When tetragonal ThPaPt₄ [I4mm] is calculated with r2SCAN, the unit cell volume (Z = 2) is 244.4 Å³.
We ran LDA on 1T-chromium ditelluride [P-3m1] and found that its unit cell volume is 69.44 Å³, its number of atoms in the cell is 3 and its volume per atom is 23.15 Å³.
When Cs2AgCl7 [I4/mmm] is calculated with BEEF-vdW, the unit cell volume (20 atoms) is 685.0 Å³.
We ran SevenNet-l3i5 (machine-learned potential) on defect chalcopyrite cadmium indium telluride and found that its unit cell volume (Z = 2) is 524.5 Å³ and its volume per atom is 37.46 Å³.
We ran optB86b-vdW on YGa2 [P6/mmm] and found that its unit cell volume (3 atoms) is 61.86 Å³ and its volume per atom is 20.62 Å³.
We ran LDA on hexagonal TiTaAlN [P-6m2] and found that its unit cell volume (Z = 2) is 104.5 Å³.
When Hg4SiO4 [I41/a] is calculated with r2SCAN, the unit cell volume is 715.0 Å³ and the number of formula units Z is 4.
When Fe6CoPt [P4/mmm] is calculated with PBEsol, the unit cell volume is 94.21 Å³ and the number of atoms in the cell is 8.
When orthorhombic VCr₃Rh₂₀ [Fmm2] is calculated with SevenNet-0 (machine-learned potential), the unit cell volume is 1343 Å³ and the number of atoms in the cell is 96.
We ran PBEsol on rhombohedral ZrTaNbVC₄ [R3m] and found that its unit cell volume (hexagonal axes, Z = 3) is 259.8 Å³.
When orthorhombic TiNbO₄ [Cmmm] is calculated with SevenNet-l3i5 (machine-learned potential), the unit cell volume (Z = 2) is 137.8 Å³ and the volume per atom is 11.48 Å³.
We ran GFN1-xTB (tight binding) on monoclinic Al₄PAs₃ [Pm] and found that its unit cell volume is 172.2 Å³, its number of formula units Z is 1 and its volume per atom is 21.52 Å³.
We ran PET-OMat-S+D3(BJ) (machine-learned potential) on monoclinic RbNaZnS₂ [C2/c] and found that its unit cell volume (Z = 4) is 497.6 Å³.
We ran PBEsol on cubic Nd₂V₂O₇ [Fd-3m] and found that its unit cell volume is 1032 Å³ and its number of atoms in the cell is 88.
When Pb2ZrTiO6 [I4mm] is calculated with SevenNet-l3i5 (machine-learned potential), the unit cell volume (20 atoms) is 283.9 Å³.
When rhombohedral Fe₃Cu₂ [R-3m] is calculated with EAM (force field) (remark: not the ground state), the unit cell volume (hexagonal axes) is 177.9 Å³ and the number of formula units Z is 3.